Computed values

1. Mn2Ge3O8 in No. 212, temperature: 300: Boltzmann equation in r2SCAN+U mean fractional linewidth ⟨Γ/ω⟩ at T = 300 K from the r2SCAN+U phonon Boltzmann equation 1.67 %, wave-like tunneling fraction of the lattice thermal conductivity at 300 K from the Boltzmann transport equation with r2SCAN+U 7.44 %